Computed values

crystal; symmetry; method; result
SnZn₃Zr₄O₁₂; Im3̄, #204; GGA-PBEsol; unit-cell volume (40 atoms) 480.9 Å³
RbKPdCl₄; Pmmm, #47; HSE06; "unit-cell volume 225.1 Å³; number of formula units Z 1; volume per atom 32.16 Å³"
Zr4GeTe4; C2/m; r²SCAN+rVV10; unit-cell volume (Z = 2) 468.2 Å³
BaZnAl2; R-3m; PET-MAD-S 1.6 (machine-learned potential); "unit-cell volume (hexagonal axes) 310.5 Å³; number of atoms in the cell 12"